Calculations on Y4PtPSe2 (space group P2/m, #10) with r²SCAN yield a stiffness matrix element C44 of 55.4 GPa, a stiffness matrix element C55 of 42.5 GPa, a stiffness matrix element C66 of 43.7 GPa, a stiffness matrix element C15 of -8.4 GPa, a stiffness matrix element C25 of 15.5 GPa and a stiffness matrix element C35 of 2.0 GPa.
With r²SCAN, we obtain for Cu2ZnZrS4 (space group I-42m, #121) a stiffness matrix element C11 of 98.4 GPa, a stiffness matrix element C12 of 78.6 GPa, a stiffness matrix element C13 of 68.4 GPa, a stiffness matrix element C33 of 93.6 GPa, a stiffness matrix element C44 of 21.3 GPa and a stiffness matrix element C66 of 30.5 GPa.